Computed values

orthorhombic Y$_{6}$IrAl (space group Pmc2$_{1}$, orthorhombic) by r²SCAN → total magnetic moment per formula unit 1.57 μB
Th6Mn23-type Y6Fe23 (space group Fm-3m) by r²SCAN → total magnetic moment per formula unit 54.42 μB